With r2SCAN with spin–orbit coupling, we obtain for holes in Ba3Co(CN)3 [P63/m] (remark: The undoped crystal's own electrons and holes change the coefficient by 10 μV/K or more up to 10¹⁸ per cm³ at 600 K and up to 10¹⁹ at 900 K, and the second set's often at heavier doping and lower temperature too. Those values hang on the gap, and on giving electrons and holes the same relaxation time. r2SCAN usually makes a gap too narrow. HSE06 gives these bands a gap of 1.18 eV) a thermoelectric power (TEP) at 900 K with doping of 1e+18 per cubic centimetre of 32 μV K⁻¹, a thermoelectric power (TEP) at 900 K with doping of 1e+19 per cubic centimetre of 451 μV K⁻¹, a thermoelectric power (TEP) at 900 K with doping of 1e+20 per cubic centimetre of 357 μV K⁻¹ and a thermoelectric power (TEP) at 900 K with doping of 1e+21 per cubic centimetre of 156 μV K⁻¹. Calculations on Cs4Ag2PAs [Amm2, no. 38] with HSE06 yield a d_max from Cs to its first coordination shell of 4.451 Å.